Computed values

formula	space group	functional	volume of the conventional unit cell [Å³]	number of formula units Z
Ca3N2	No. 216	DFT-r2SCAN	1516	16